{"formula": "Cs3B6H12Se4Br", "sg": "P63mc", "xc": "r2SCAN", "rms displacement along one axis at 298 K (Cs) [Å]": 0.179, "rms displacement along one axis at 298 K (B) [Å]": 0.160, "rms displacement along one axis at 298 K (H) [Å]": 0.225, "rms displacement along one axis at 298 K (Se) [Å]": 0.152, "rms displacement along one axis at 298 K (Br) [Å]": 0.173}
{"formula": "Chevrel-phase SrMo6S8", "xc": "r2SCAN", "rms displacement along one axis at 298 K (Sr) [Å]": 0.136, "rms displacement along one axis at 298 K (Mo) [Å]": 0.083, "rms displacement along one axis at 298 K (S) [Å]": 0.101}
{"formula": "gadolinium orthoaluminate perovskite", "sg": "Pnma", "xc": "r2SCAN", "rms displacement along one axis at 298 K (Gd) [Å]": 0.062, "rms displacement along one axis at 298 K (Al) [Å]": 0.056, "rms displacement along one axis at 298 K (O) [Å]": 0.068}
{"formula": "La3ZnO", "sg": "Imma", "xc": "r2SCAN+rVV10", "rms displacement along one axis at 298 K (La) [Å]": 0.121, "rms displacement along one axis at 298 K (Zn) [Å]": 0.141, "rms displacement along one axis at 298 K (O) [Å]": 0.101}